Calculated properties

monoclinic GaSrBaGeN [P21/m] by HSE06 with spin–orbit coupling → zero-doping Seebeck coefficient at 300 K in the third most conductive principal direction -344 μV/K, zero-doping Seebeck coefficient at 600 K in the third most conductive principal direction -275 μV/K, zero-doping Seebeck coefficient at 900 K in the third most conductive principal direction -252 μV/K
monoclinic Rb3Bi2Br9 (rubidium bismuth bromide) [P21/c] by DFT-HSE06 → computed smallest direct gap 3.56 eV, computed Eg (with SOC) 2.60 eV, computed minimum vertical band gap in the presence of SOC 2.60 eV; vs observed: Rb3Bi2Br9 (orthorhombic, Pnma): band gap 2.62 eV
rhombohedral Nb2O3F3 [R-3m] by r2SCAN+rVV10 → magnetic moment per atom 0.0 Bohr magnetons per atom
B_Si at the rough SiO2/Si(001) interface, at a coverage of 0.42 × 10¹⁴ atoms cm⁻² by DFT-r2SCAN (remark: a nearly equal site gives another shift; an idealized interface; this method failed its lab check) → segregation energy relative to bulk silicon -0.07 eV
ScAm2TaO6 [P21/c] by DFT-r2SCAN → average Bader volume of Sc 8.3 Å^3, average Bader volume of Am 19.1 Å^3, average Bader volume of Ta 9.1 Å^3, average Bader volume of O 12.5 Å^3
orthorhombic Ba-In compound BaIn2 [Imma], (001) in-plane biaxial strain of +1.5%, no out-of-plane cell relaxation by WC → electronic density of states near the Fermi level (within about 0.2 eV) 0.218 states/eV per atom, elastic strain energy 3.643 meV atom⁻¹, direction-averaged in-plane stress σip (positive for tension) 1.171 GPa
tetragonal Mn-Rh-Ir compound MnRh5Ir2 [I4/mmm] by DFT-r2SCAN → imaginary part of the interband dielectric function at 3 eV 20, imaginary part of the interband dielectric function at 5 eV 5.2
In2HfI6 [R-3] by r2SCAN+rVV10 → absolute value of eQV_zz/h at the hafnium nucleus 117 MHz, position of the highest-frequency peak in the hafnium NQR spectrum 25.1 MHz, main component Vzz of the EFG tensor at I 15.2 ×10²¹ V/m², ηQ(I) 0.20, absolute value of eQV_zz/h at the iodine nucleus 252 MHz, position of the highest-frequency peak in the iodine NQR spectrum 75.1 MHz
orthorhombic Mn-Pd-Al compound Mn5Pd6Al [Immm] by DFT-r2SCAN → atomic volume 15 Å3/atom
Tl2MnFeCl6 [C2/m] by r2SCAN+U+rVV10 → formation enthalpy -1.3 eV atom⁻¹
a-Al0.8Er0.2O1.5–4H-SiC interface by r2SCAN with hybrid band edges (remark: a learned potential made the glass; this method failed a lab check: barrier for electrons; 4f levels left out) → conduction band offset Ec(Al0.8Er0.2O1.5) − Ec(4H-SiC) 1.051 eV
rhombohedral Rb3B12H12I [R-3m] by DFT-HSE06 → electronic contribution to the dielectric constant 2.85, n 1.69, Δn 0.004, reflectance in the transparent region below the gap 0.066, optical polarizability 32.7 Å³ per formula unit
monoclinic NaLiTiS3 (sodium lithium titanium sulfide) [P21/m] by DFT-r2SCAN → main component Vzz of the EFG tensor at Na -0.54 ×10²¹ V/m², ηQ(Na) 0.20, absolute value of eQV_zz/h at the sodium nucleus 1.35 MHz, position of the highest-frequency peak in the sodium NQR spectrum 0.682 MHz, main component Vzz of the EFG tensor at Li 0.053 ×10²¹ V/m², ηQ(Li) 0.11
C15 Al2Y by r2SCAN+D4 → rigidity modulus μ of the isotropic aggregate 70.2 GPa, orientation-averaged Young's modulus 166 GPa, isotropic Poisson's ratio 0.183, elastic constant C11 194 GPa, elastic constant C12 34.1 GPa, elastic constant C13 34.1 GPa; vs observed: C11 171 GPa
Zr3V3C5N [P4/mmm], on the lattice of Ti3V3C5N by PBEsol+DMFT → computed band gap Eg 0.0 eV
tetragonal Ni2WC8N8 [I4/mcm] by DFT-r2SCAN → mean longitudinal optical phonon energy 69 meV